Calculated properties

We ran r2SCAN on the (11-21) facet of PaB12 [P63/mmc, no. 194] and found that its surface energy per unit area is 2.60 J m⁻².